Pd₆Al₅ in Immm | r²SCAN | magnetic moment: 0.00 μB per formula unit
UPO in P4/nmm | GGA-PBEsol (remark: another spin order may be lower) | magnetic moment: 2.12 μB per formula unit
Sc₃Rh₄ in R3̄ | r2SCAN+rVV10 | magnetic moment: 0.00 μB per formula unit
CsRbPt in P6₃/mmc | r2SCAN+rVV10 | magnetic moment: 0.00 μB per formula unit
Mn₂FePtNi₄Pd₄ in P1 | r²SCAN (remark: another spin order may be lower) | magnetic moment: 15.59 μB per formula unit
RaCrS₂ in P4/nmm | HISS (remark: other calculations of this phase find no net moment) | magnetic moment: 4.0 μB per formula unit
MnRhP₄ in P2/m | r²SCAN | magnetic moment: 0.17 μB per formula unit
KSi in I4₁/acd | r²SCAN | magnetic moment: 0.00 μB per formula unit
La₂Be₂GaGe in P6₃mc | r²SCAN | magnetic moment: 1.22 μB per formula unit
Ni₃Zn in Pm3̄m | GGA-PBE | magnetic moment: 1.27 μB per formula unit
Hf₄Nb₅H₇ in I4mm | r²SCAN | magnetic moment: 0.00 μB per formula unit
LiMn11Ge11O32(SO4) in P1 | HSE (remark: the magnetic order is undecided) | magnetic moment: 24.0 μB per formula unit
Na₂Au₃Sn in R3̄m | r²SCAN | magnetic moment: 0.00 μB per formula unit
NaMnOF₂ in Cmcm | r2SCAN+U (remark: the magnetic order is undecided) | magnetic moment: 4.0 μB per formula unit
V₆CrSi in Pm3̄ | r²SCAN | magnetic moment: 0.18 μB per formula unit
RuVCoGa in F4̄3m | LDA (remark: other calculations of this phase find no net moment) | magnetic moment: 0.85 μB per formula unit
Nb₂Ge in Pnma | r²SCAN | magnetic moment: 0.00 μB per formula unit
BaMg₄SnSb₂ in R3̄m | vdW-DF-cx | magnetic moment: 0.00 μB per formula unit
TiFeO3 in Amm2 | GGA-PBEsol (remark: another spin order may be lower) | magnetic moment: 4.0 μB per formula unit
LiCdScS3 in R-3m | r2SCAN+rVV10 | magnetic moment: 0.00 μB per formula unit
BiCuSn2Se4 in R3m | r²SCAN | magnetic moment: 0.00 μB per formula unit
La₅YAg₄ in P4/mmm | r²SCAN | magnetic moment: 0.00 μB per formula unit
La₂CH in R3̄m | r²SCAN | magnetic moment: 0.00 μB per formula unit
MnFe₂Ni₃ in P2/m | LDA (remark: another spin order may be lower) | magnetic moment: 7.65 μB per formula unit
Yb₂GeS₄ in Pnma | r2SCAN+rVV10 (remark: the magnetic order is undecided) | magnetic moment: 0.00 μB per formula unit
VSn₃S₃Se₅ in Pm | LDA | magnetic moment: 0.30 μB per formula unit
LiBaMnAs2 in I-4m2 | r²SCAN | magnetic moment: 4.0 μB per formula unit
Ba₄Cu₂S₃ in P3̄m1 | r²SCAN | magnetic moment: 0.00 μB per formula unit
HfGeTe₄ in Pmn2₁ | r2SCAN+rVV10 | magnetic moment: 0.00 μB per formula unit
CrAsO4 in Imma | r2SCAN+U (remark: the magnetic order is undecided) | magnetic moment: 1.00 μB per formula unit
Ba3Zn2O5 in C2/c | r²SCAN | magnetic moment: 0.00 μB per formula unit
NdNbO4 in C2/c | r²SCAN (remark: 4f moments left out) | magnetic moment: 0.00 μB per formula unit